Calculated properties

Si₃CSn₂ in Imm2, orthorhombic by PET-OMat-S (machine-learned potential) → unit cell volume (12 atoms) 252.4 Å³, volume per atom 21.03 Å³
Bi₂AgLa in P4/nmm, tetragonal by N12 (remark: doubtful: it relaxed to a cell whose proportions differ from the given one's by over 8%) → unit cell volume 219.6 Å³, number of atoms in the cell 8